Compound  Symmetry  System  Theory  Remark  Result
chalcopyrite zinc tin phosphide  I-42d  Sn_{i}  r2SCAN with HSE06 band edges  -  N_unpaired (q = +4) 0.00; N_unpaired (q = +3) 1; N_unpaired (q = +2) 0.00; N_unpaired (q = 0) 0.00
wolframite InTaO4  P2/c  In vacancy  r2SCAN with HSE06 band edges  further charges may be stable  N_unpaired (q = +2) 1; N_unpaired (q = +1) 2; N_unpaired (q = -3) 0.00
4H-silicon carbide  -  Mo_{C}, 2b site (1/3, 2/3, 0.44)  r2SCAN with HSE06 band edges  further charges may be stable  N_unpaired (q = +3) 1; N_unpaired (q = +2) 0.00; N_unpaired (q = +1) 1; N_unpaired (q = 0) 0.00; N_unpaired (q = -1) 1
MgCu2SiSeS3  Cm  v_{Si}  r2SCAN with HSE06 band edges  further charges may be stable  N_unpaired (q = -4) 0.00
AlIn2As3  I-4m2  v_{Al}  r2SCAN+rVV10 with HSE06 band edges  -  N_unpaired (q = +1) 0.00; N_unpaired (q = -2) 1; N_unpaired (q = -3) 0.00
AgMoO2(PO4)  P21/c  Cr on Mo's site, site 4e at 0.14 0.1 0.89  r2SCAN with HSE06 band edges  further charges may be stable  N_unpaired (q = 0) 0.00; N_unpaired (q = -1) 1; N_unpaired (q = -2) 2
zircon scandium vanadate  -  O_{i}  r2SCAN with HSE06 band edges  -  N_unpaired (q = +2) 0.00; N_unpaired (q = +1) 1; N_unpaired (q = 0) 0.00; N_unpaired (q = -2) 0.00
iron trigallide  P42/mnm  Sn_{Ga}, Wyckoff position 8j (0.34, 0.34, 0.26)  r2SCAN with HSE06 band edges  -  N_unpaired (q = +1) 0.00; N_unpaired (q = 0) 1
baddeleyite-type titanium dioxide  -  C_{O}, 4e site (0.05, 0.74, 0.54)  r2SCAN with HSE06 band edges  -  N_unpaired (q = +4) 0.00; N_unpaired (q = +3) 1; N_unpaired (q = +2) 0.00; N_unpaired (q = -2) 0.00
Al17O21N3  P1  O_{i}  r2SCAN with HSE06 band edges  further charges may be stable  N_unpaired (q = +1) 1; N_unpaired (q = 0) 0.00; N_unpaired (q = -1) 1; N_unpaired (q = -2) 0.00
RbYO2  R-3m  Ba on Rb's site  r2SCAN with HSE06 band edges  further charges may be stable  N_unpaired (q = +1) 0.00; N_unpaired (q = 0) 1
Cu3TaTe4  P-43m  Mg on Cu's site  r2SCAN+rVV10 with HSE06 band edges  further charges may be stable  N_unpaired (q = +1) 0.00; N_unpaired (q = 0) 1
V8BaO21  P-1  Va_{V}, Wyckoff 2i, at 0.46 0.18 0.08 in direct coordinates  r2SCAN with HSE06 band edges  further charges may be stable  N_unpaired (q = +1) 0.00; N_unpaired (q = -1) 2
Sn2CdBeAs4  I-4  v_{Cd}  r2SCAN+rVV10 with HSE06 band edges  further charges may be stable  N_unpaired (q = +1) 1; N_unpaired (q = 0) 0.00; N_unpaired (q = -2) 0.00
ZnAl2Se4  I-4  Zn on Al's site, site 2b at 0 0 0.5  r2SCAN with HSE06 band edges  further charges may be stable  N_unpaired (q = 0) 1; N_unpaired (q = -1) 0.00
strontium gallate  P21/c  Li_{Sr}, 4e site (0.22, 0.61, 0.23)  r2SCAN with HSE06 band edges  further charges may be stable  N_unpaired (q = 0) 1; N_unpaired (q = -1) 0.00
Sn3In4O12  P1  v_{In}, at (0, 0, 0), Wyckoff 1a  r2SCAN with HSE06 band edges  -  N_unpaired (q = +2) 1; N_unpaired (q = +1) 2; N_unpaired (q = 0) 1; N_unpaired (q = -1) 0.00; N_unpaired (q = -3) 0.00
copper(I) thiocyanate  P63mc  N_{i}  r2SCAN with HSE06 band edges  -  N_unpaired (q = 0) 1; N_unpaired (q = -1) 0.00; N_unpaired (q = -2) 1; N_unpaired (q = -3) 0.00
TaCsB2O6  Pmn21  Si_{B}  r2SCAN with HSE06 band edges  -  N_unpaired (q = +1) 0.00; N_unpaired (q = 0) 1; N_unpaired (q = -1) 0.00
Ag10Si3S11  P-1  N_{S}, Wyckoff 2i, at 0.48 0.4 0.43 in direct coordinates  r2SCAN with HSE06 band edges  -  N_unpaired (q = 0) 1; N_unpaired (q = -1) 0.00
Ta3Bi7O18  P1  v_{Ta}, at (0.83, 0.65, 0.79), Wyckoff 1a  r2SCAN with HSE06 band edges  further charges may be stable  N_unpaired (q = +2) 1; N_unpaired (q = +1) 2; N_unpaired (q = -1) 0.00; N_unpaired (q = -3) 0.00; N_unpaired (q = -5) 0.00
O3-RhNaO2  -  Rh_{Na}  r2SCAN with HSE06 band edges  further charges may be stable  N_unpaired (q = 0) 2
ordered BaSe0.25S0.75  Cmmm  Se_{i}  r2SCAN+rVV10 with HSE06 band edges  -  N_unpaired (q = +2) 0.00; N_unpaired (q = +1) 1; N_unpaired (q = 0) 0.00; N_unpaired (q = -2) 0.00
Ga2Si2O7  P21/c  Al_{Si}  r2SCAN with HSE06 band edges  -  N_unpaired (q = +1) 0.00; N_unpaired (q = 0) 1; N_unpaired (q = -1) 0.00